Simulation summary

Ti5O9 (P-1) was studied in r2SCAN, where its net magnetisation per formula unit equals 2.00 μ_B.
Within r2SCAN, Ag4Cl5F3 (Pm) (remark: the magnetic order is undecided) is found to have a net magnetisation per formula unit of 3.44 μ_B.
Within r2SCAN, EuBeH4 (Pnma) is found to have a total magnetization of 7.00 μB per formula unit.
Within r²SCAN+rVV10, Gd3UO4Br4 (Amm2) is found to have a total magnetization of 0.00 μB per formula unit.
Ni3(AsO4)2 (nickel arsenate) (P21/c) was studied in r²SCAN+U (remark: the magnetic order is undecided), where its total magnetic moment per formula unit equals 2.00 μB.
Within HSE06, Ga2GeS (I-42d) is found to have a magnetic moment per formula unit of 0.00 μB.
Within r2SCAN, ZrPd2Pt (Cmcm) is found to have a total spin moment of 0.00 μB per formula unit.
RuCo2Pd (P4/mmm) was studied in PBE (remark: doubtful), where its net magnetic moment equals 0.00 μB per formula unit.
Within BLYP, Zr2TiPd2In3 (Amm2) is found to have a net magnetic moment of 0.39 μB/formula unit.
Within r2SCAN, TaMnRuAl (F-43m) is found to have a net magnetisation per formula unit of 0.00 μ_B.
Within r2SCAN, NbW2ReSe8 (P3m1) is found to have a net moment per formula unit of 0.10 μB.
RbPS2Cl2 (C2/c) was studied in r²SCAN+rVV10, where its total spin moment per formula unit equals 0.00 μB.
VTe2 (vanadium ditelluride) (P-3m1) was studied in PBEsol (remark: other calculations of this phase find no net moment), where its net magnetisation per formula unit equals 1.18 μ_B.
Within HSE12, MnPt3Ga2 (P-3m1) (remark: not the ground state) is found to have a total spin moment of 4.48 μB per formula unit.
Within PBE, Rb4Ni7In2 (R-3m) is found to have a total magnetic moment of 0.00 μB per formula unit.
Within PBEsol, SmZn2Ge2 (I4/mmm) (remark: other calculations of this phase find no net moment) is found to have a net moment per formula unit of 5.93 μB.
Sc2CrCo9 (P4/mmm) was studied in PBEsol (remark: doubtful; another spin order may be lower), where its magnetic moment equals 7.86 μB/formula unit.
BaPbUCoO6 (F-43m) was studied in r2SCAN (remark: another spin order may be lower), where its magnetic moment per formula unit equals 3.00 μB.
CuF3 (Fd-3m) was studied in r2SCAN, where its magnetic moment equals 0.00 μB per formula unit.
Within r2SCAN, Ru2Pt2Ni5 (C2/m) (remark: another spin order may be lower) is found to have a total magnetic moment of 5.43 μB/formula unit.
V3Mn15Fe3Si7 (R3) was studied in r2SCAN, where its magnetic moment equals 4.00 μB/formula unit.
Within PBEsol, Sr2CoRh (R3m) is found to have a magnetic moment of 0.00 μB/formula unit.
Within HSE06+D3, HgAu2GeTe2Se2 (C2) is found to have a magnetic moment of 0.00 μB/formula unit.
Ca2TiSiO6 (I4/m) was studied in HSE06, where its total spin moment per formula unit equals 0.00 μB.